## Mn3CP [Cmcm, orthorhombic]
SevenNet-l3i5 (machine-learned potential) results
remark: doubtful: it relaxed to a cell whose proportions differ from the given one's by over 8%
Voigt–Reuss–Hill shear modulus: 58.34 GPa
E_VRH: 160.0 GPa
VRH Poisson's ratio: 0.371
longitudinal acoustic velocity (polycrystalline average): 6.500 km/s
isotropic aggregate V_S: 2.943 km/s
Θ_D (elastic): 454.9 K

## Ga4N2PSb [Cm, monoclinic]
SevenNet-l3i5 (machine-learned potential) results
Voigt–Reuss–Hill shear modulus: 14.77 GPa
E_VRH: 39.94 GPa
VRH Poisson's ratio: 0.352
longitudinal acoustic velocity (polycrystalline average): 3.657 km/s
isotropic aggregate V_S: 1.747 km/s
Θ_D (elastic): 216.5 K